First-principles data

formula	symmetry	functional	O 2p orbital occupancy per atom	centroid of the occupied O 2p PDOS (E_VBM = 0) [eV]
Ba2NiPtO6	P-3m1	r²SCAN+U	5.0	-2.88